DFT results

ordered W₀.₅Mo₀.₅Se₂ (space group P6̄m2), carriers: holes
functional: HSE06 with spin-orbit coupling where it matters, averaged at 300 K, over all directions
mean hole mass in HSE06: 0.76 mₑ

Ag3PTe4 (space group Pmn21)
functional: HSE06 with spin-orbit coupling where it matters, averaged at 300 K, over all directions
mean hole mass in HSE06: 0.34 mₑ

tetragonal TlInTe2 (space group I4/mcm)
functional: HSE06 with spin-orbit coupling where it matters, averaged at 300 K, over all directions
mean hole mass in HSE06: 0.40 mₑ